Calculated properties

| Compound | Space group | System | Method | Remark | Result |
|---|---|---|---|---|---|
| orthorhombic thulium orthoferrite | Pnma | - | DFT-HSE06 | 4f moments left out | maximum absolute local magnetic moment on Fe (atomic-sphere integration) 3.98 μB |
| orthorhombic RbMgZnF₆ | Imma | - | DFT-r2SCAN | - | calculated full band gap of the gapped spin channel 7.04 eV |
| Cu4Ag2PdIn3Sn2 | Pm | - | HSE12s | - | calculated band gap 0.00 eV |
| SrCuSCl | P4/nmm | - | DFT-r2SCAN | - | directionally averaged hole effective mass (harmonic mean) 1.802 m₀ |
| triclinic Sr(ClO₄)₂·4H₂O | P1̄ | p-type carriers | HSE06 + spin-orbit coupling | The holes are so heavy that they may hop rather than move in bands, which the calculation assumes | thermopower at 300 K for a doping level of 1e+18 cm⁻³ 792 uV/K; thermopower at 300 K for a doping level of 1e+19 cm⁻³ 594 uV/K; thermopower at 300 K for a doping level of 1e+20 cm⁻³ 396 uV/K; thermopower at 300 K for a doping level of 1e+21 cm⁻³ 201 uV/K |
| MgCu2SiSeTe3 | Cm | +0.75% biaxial strain in the (001) plane | DFT-r2SCAN | - | V/N 26.4 Å3/atom |
| hexagonal LaPuH₂I₄ | P6̄m2 | - | r²SCAN+rVV10 | - | hull distance 5 meV atom⁻¹; cohesive energy Ec 3.66 eV atom⁻¹; ρ_calc 6.43 g/cc; ΔHf (incl. SOC) -1.342 eV atom⁻¹ |
| trigonal Ba₃MnSb₂O₉ | P3̄m1 | - | DFT-HSE06 | - | calculated band gap 0.71 eV |